Nb2V2CN3 (P3m1) by DFT-PBEsol (remark: without LO-TO splitting) → highest phonon wavenumber at q = 0 (without LO–TO splitting) 679 cm-1
H5AsCl2 (Imm2) by SevenNet-l3i5+D3(BJ) (machine-learned potential) (remark: without LO-TO splitting) → highest phonon wavenumber at q = 0 (without LO–TO splitting) 2162 cm-1
Ba2AsPS6 (R3), on the lattice of Ca2AsPS6 by MACE-MPA-0+D3(BJ) (machine-learned potential) (remark: without LO-TO splitting) → highest phonon wavenumber at q = 0 (without LO–TO splitting) 612 cm-1
BaNiF6 (R-3) by DFT-r2SCAN (remark: without LO-TO splitting) → highest phonon wavenumber at q = 0 (without LO–TO splitting) 675 cm-1
RuGaGe (F-43m) by PET-OMat-S (machine-learned potential) (remark: without LO-TO splitting) → highest phonon wavenumber at q = 0 (without LO–TO splitting) 176 cm-1
InSn (P4/mmm), at 2 GPa by DFT-r2SCAN (remark: without LO-TO splitting) → highest phonon wavenumber at q = 0 (without LO–TO splitting) 95 cm-1
LuIr4Au (F-43m) by DFT-r2SCAN (remark: without LO-TO splitting) → highest phonon wavenumber at q = 0 (without LO–TO splitting) 254 cm-1
BaZr2F11 (Ibam) by DFT-r2SCAN (remark: has imaginary modes; without LO-TO splitting) → highest phonon wavenumber at q = 0 (without LO–TO splitting) 590 cm-1
Ge7SSe5Te (R3m) by DFT-r2SCAN (remark: doubtful: it relaxed to a cell whose proportions differ from the given one's by over 8%; without LO-TO splitting) → highest phonon wavenumber at q = 0 (without LO–TO splitting) 256 cm-1
Ag2HgGeSe2Te2 (Fmm2), +1.5% uniaxial strain along [100] by PET-MAD-S 1.6 (machine-learned potential) (remark: without LO-TO splitting) → highest phonon wavenumber at q = 0 (without LO–TO splitting) 234 cm-1
SrCa2WO6 (R3) by DFT-r2SCAN (remark: without LO-TO splitting) → highest phonon wavenumber at q = 0 (without LO–TO splitting) 783 cm-1
ScSbO4 (Cmmm) by DFT-PBEsol (remark: without LO-TO splitting) → highest phonon wavenumber at q = 0 (without LO–TO splitting) 746 cm-1